Computed values

crystal & method & remark & electronic dielectric constant & static dielectric constant \\
\hline
a-(Al2O3)0.573(SiO2)0.291(La2O3)0.137 & r²SCAN+rVV10 & a learned potential made the glass & 2.95 & 10.1 \\